Calculated properties

[DFT (r2SCAN)] Mg3Sn5 (space group Cmmm): interband ε2 (0.5 eV) = 134, interband ε2 (0.75 eV) = 89, interband ε2 (1 eV) = 65, interband ε2 (1.25 eV) = 46, interband ε2 (1.5 eV) = 40, interband ε2 (2 eV) = 20
[DFT (r2SCAN)] Ba2PtAuZn (space group P21/m): colour CIELAB (L*) = 72, colour CIELAB (a*) = 2, colour CIELAB (b*) = 4, colour CIELAB (C*) = 4
[hybrid DFT (HSE06)] Th3AsN3 (space group R-3): theoretical band gap = 1.0 eV
[r2SCAN+rVV10 with HSE06 band edges] I-42d AgGaS2(110) on I-42d AgAlS2(110), fit 2 (remark: not checked against measurements): valence offset (film less substrate) = 0.35 eV, conduction offset (film less substrate) = -0.57 eV